DFT results

Task: estimate the r2SCAN meta-GGA result for YRhAgIn (F4̄3m, No. 216).
Answer: volume 20 Å³/atom